DFT results

Q: What does r²SCAN give for Ag1 Ir1 La2 (R-3m)?
A: The unit cell volume (hexagonal axes) is 347.5 Å³, the number of formula units Z is 3 and the volume per atom is 28.96 Å³.

Task: estimate the r²SCAN result for Al1 In2 N2 P1 (Imm2).
Answer: cell volume V 199.7 Å³ and number of atoms in the cell 12

Task: estimate the r²SCAN result for La28 Pd11 Pt1 (Cm).
Answer: unit cell volume (Z = 2) 2466 Å³

Q: What does PET-OMat-S (machine-learned potential) give for Ga4 La1 Ti2 (I4/mmm)?
A: The cell volume is 263.1 Å³, the number of atoms in the cell is 14 and the volume per atom is 18.79 Å³.

Task: estimate the HSE06 result for MgCd2S3 (Cmc21).
Answer: cell volume V 587.5 Å³ and number of formula units Z 4

Q: What does r²SCAN give for ordered InSb0.25P0.75 (Cm)?
A: The unit cell volume is 447.1 Å³ and the number of atoms in the cell is 16.

Q: What does r²SCAN give for Ba1 C4 Cd1 Cu2 N4 (P4/mmm)?
A: The volume of the conventional unit cell is 238.9 Å³ and the number of formula units Z is 1.

Q: What does r²SCAN give for B2 Fe7 Sc3 (R-3m)?
A: The cell volume V (hexagonal axes) is 457.2 Å³ and the number of formula units Z is 3.